With r2SCAN and r2SCAN+rVV10, we obtain for KZnSb [P-6m2] a refractive indices for light polarised (across c) of 3.424 and a refractive indices for light polarised (along c) of 2.049. With DFT-r2SCAN, we obtain for orthorhombic NaH₂PO₄·2H₂O [P2₁2₁2₁] a refractive indices for light polarised (along a) of 1.448, a refractive indices for light polarised (along b) of 1.472 and a refractive indices for light polarised (along c) of 1.493. When NaH2PO4·2H2O (P212121) is measured, the refractive index is 1.4629 (single value) and the refractive index is 1.4629 (at 589 nm). Calculations on tetragonal Ca₂GeN₄Si [I4̄] with DFT-r2SCAN yield a refractive indices for light polarised (across c) of 2.233 and a refractive indices for light polarised (along c) of 2.181. With DFT-r2SCAN, we obtain for Sr4Bi2O [I4mm] a refractive indices for light polarised (across c) of 2.882 and a refractive indices for light polarised (along c) of 2.773. With DFT-r2SCAN, we obtain for BaSrMgSbAs [Cmc21] a refractive indices for light polarised (along a) of 2.939, a refractive indices for light polarised (along b) of 2.846 and a refractive indices for light polarised (along c) of 2.913. Calculations on tetragonal CaF₈HfLi₂ [I4̄] with DFT-r2SCAN yield a refractive indices for light polarised (across c) of 1.489 and a refractive indices for light polarised (along c) of 1.510. Calculations on orthorhombic ordered Mg₀.₅Hg₀.₅S [Pmc2₁] with DFT-r2SCAN yield a refractive indices for light polarised (along a) of 2.369, a refractive indices for light polarised (along b) of 2.307 and a refractive indices for light polarised (along c) of 2.348. Calculations on SnH5C2PO3 [Cc] with DFT-r2SCAN yield a refractive indices for light polarised (along b) of 1.690, a refractive indices for light polarised (at θ = 54° from z and φ = 180° from x) of 1.727 and a refractive indices for light polarised (at θ = 36° from z and φ = 0° from x) of 1.746. With r2SCAN and r2SCAN+rVV10, we obtain for orthorhombic Se₂SrTe [Pmn2₁] a refractive indices for light polarised (along a) of 3.672, a refractive indices for light polarised (along b) of 2.314 and a refractive indices for light polarised (along c) of 3.260. With DFT-r2SCAN, we obtain for rhombohedral Cu₃S₃TeV [R3m] a refractive indices for light polarised (across c) of 2.769 and a refractive indices for light polarised (along c) of 2.825.